tantalum niobium telluride Ta2NbTe6 in C2/m by r2SCAN+rVV10 -> energy above the convex hull 0.0 meV/atom, cohesive energy E_c 4.75 eV atom⁻¹, density of states at the Fermi level 0.36 per eV per atom, bare Sommerfeld coefficient 7.56 mJ/(mol K²), density 8.42 g/cc, DFT+SOC formation energy -0.473 eV atom⁻¹
intermetallic TaMnPt2 in Pmmm by r2SCAN meta-GGA -> energy above the convex hull 56 meV/atom, cohesive energy E_c 6.31 eV atom⁻¹, density of states at the Fermi level 0.41 per eV per atom, bare Sommerfeld coefficient 3.92 mJ/(mol K²), density 16.85 g/cc, DFT+SOC formation energy -0.659 eV atom⁻¹